r2SCAN with HSE06 band edges run on BCaGaO₄ (Ccc2), silicon atom occupying a gallium lattice site, optimal growth conditions for forming the defect finished: formation energy in the +1 charge state with the Fermi level at the valence band maximum = -3.42 eV, formation energy in the 0 charge state with the Fermi level at the valence band maximum = 1.76 eV, formation energy in the -1 charge state with the Fermi level at the valence band maximum = 7.18 eV
r2SCAN with HSE06 band edges run on Sr2Hf3O8 (C2/m), interstitial Sr, in the growth that favours it most (remark: further charges may be stable) finished: formation energy in the +2 charge state with the Fermi level at the valence band maximum = -5.95 eV, formation energy in the +1 charge state with the Fermi level at the valence band maximum = -1.09 eV
r2SCAN with HSE06 band edges run on Ag2GaBO4 (I-4), Mg on Ga's site, in equilibrium with the phases into which the crystal would decompose (remark: further charges may be stable) finished: formation energy in the -1 charge state with the Fermi level at the valence band maximum = 1.74 eV
r2SCAN with HSE06 band edges run on AgCd2AlS4 (I-42m), Cd on Ag's site, in the growth that favours it most finished: formation energy in the +1 charge state with the Fermi level at the valence band maximum = -1.31 eV, formation energy in the 0 charge state with the Fermi level at the valence band maximum = 1.12 eV
r2SCAN with HSE06 band edges run on Mg₂N₃Nb (C2/c), nitrogen vacancy, Wyckoff site 8f, x = 0.16, y = 0.43, z = 0.07, optimal growth conditions for forming this defect (remark: further charges may be stable) finished: formation energy in the +3 charge state with the Fermi level at the valence band maximum = -1.71 eV, formation energy in the +2 charge state with the Fermi level at the valence band maximum = -1.36 eV, formation energy in the +1 charge state with the Fermi level at the valence band maximum = -0.43 eV
r2SCAN with HSE06 band edges run on natrotantite (Na₂O₁₁Ta₄), interstitial hydrogen atom, optimal growth conditions for forming the defect finished: formation energy in the +1 charge state with the Fermi level at the valence band maximum = -2.23 eV, formation energy in the -1 charge state with the Fermi level at the valence band maximum = 6.00 eV
r2SCAN with HSE06 band edges run on Cu₂GeS₄Sr (P3₂21), sulfur vacancy, 6c site at fractional coordinates (0.04, 0.53, 0.95), growth optimized for forming this defect (remark: further charges may be stable) finished: formation energy in the +2 charge state with the Fermi level at the valence band maximum = 1.90 eV, formation energy in the +1 charge state with the Fermi level at the valence band maximum = 1.44 eV, formation energy in the 0 charge state with the Fermi level at the valence band maximum = 1.24 eV
r2SCAN with HSE06 band edges run on Ca₂O₈Ti₃ (C2/m), oxygen self-interstitial, optimal growth conditions for forming the defect (remark: further charges may be stable) finished: formation energy in the +1 charge state with the Fermi level at the valence band maximum = 0.93 eV, formation energy in the 0 charge state with the Fermi level at the valence band maximum = 2.11 eV, formation energy in the -1 charge state with the Fermi level at the valence band maximum = 4.79 eV, formation energy in the -2 charge state with the Fermi level at the valence band maximum = 6.87 eV
r2SCAN with HSE06 band edges run on CdCu₂S₃SeSi (Cm), silicon vacancy, optimal growth conditions for forming the defect finished: formation energy in the -4 charge state with the Fermi level at the valence band maximum = 10.30 eV
r2SCAN with HSE06 band edges run on double perovskite MgMoO₆Sr₂ (I4/m), lithium atom occupying a strontium lattice site, optimal growth conditions for forming the defect (remark: further charges may be stable) finished: formation energy in the -1 charge state with the Fermi level at the valence band maximum = 3.46 eV
r2SCAN with HSE06 band edges run on luzonite AsCu₃S₄, copper self-interstitial, optimal growth conditions for forming the defect (remark: further charges may be stable) finished: formation energy in the +1 charge state with the Fermi level at the valence band maximum = 1.25 eV
r2SCAN with HSE06 band edges run on Ba₂C₆MgN₆O₆ (R3̄), lanthanum atom occupying a barium lattice site, in equilibrium with the host's decomposition products (remark: further charges may be stable) finished: formation energy in the +1 charge state with the Fermi level at the valence band maximum = -2.37 eV, formation energy in the -1 charge state with the Fermi level at the valence band maximum = 7.46 eV
r2SCAN with HSE06 band edges run on FeSi4As4 (P1), Fe vacancy, in the growth that favours it most finished: formation energy in the +2 charge state with the Fermi level at the valence band maximum = 2.41 eV, formation energy in the +1 charge state with the Fermi level at the valence band maximum = 2.25 eV, formation energy in the 0 charge state with the Fermi level at the valence band maximum = 2.24 eV, formation energy in the -1 charge state with the Fermi level at the valence band maximum = 3.54 eV, formation energy in the -2 charge state with the Fermi level at the valence band maximum = 5.10 eV
r2SCAN with HSE06 band edges run on InP₃Si (Pnma), nitrogen atom occupying a phosphorus lattice site, 4c site at fractional coordinates (0.13, 0.25, 0.1), growth optimized for forming this defect finished: formation energy in the 0 charge state with the Fermi level at the valence band maximum = 1.90 eV
r2SCAN with HSE06 band edges run on stannite BeCu₂S₄Sn, aluminum atom occupying a beryllium lattice site, optimal growth conditions for forming the defect (remark: further charges may be stable) finished: formation energy in the +1 charge state with the Fermi level at the valence band maximum = -0.24 eV, formation energy in the 0 charge state with the Fermi level at the valence band maximum = 0.89 eV
r2SCAN+rVV10 with HSE06 band edges run on PS₄Sb (P1̄), antimony self-interstitial, optimal growth conditions for forming the defect (remark: further charges may be stable) finished: formation energy in the +3 charge state with the Fermi level at the valence band maximum = -2.39 eV, formation energy in the +2 charge state with the Fermi level at the valence band maximum = -0.88 eV, formation energy in the +1 charge state with the Fermi level at the valence band maximum = 0.56 eV, formation energy in the 0 charge state with the Fermi level at the valence band maximum = 1.97 eV, formation energy in the -1 charge state with the Fermi level at the valence band maximum = 3.42 eV